Computed values

crystal	symmetry	theory	width of the clear window above the lowest plasmon [eV]	width of the hyperbolic range of photon energy [eV]	chroma C*	lightness L*	redness a*	yellowness b*
Ba4SrO4	R-3m	r²SCAN	1.94	0.10	6	33	6	-1
La2BiTe	I41/amd	r2SCAN+rVV10	0.19	0.00	3	63	-1	-2
ScTi4Si2N8	R-3m	r²SCAN	0.00	0.45	3	47	2	-1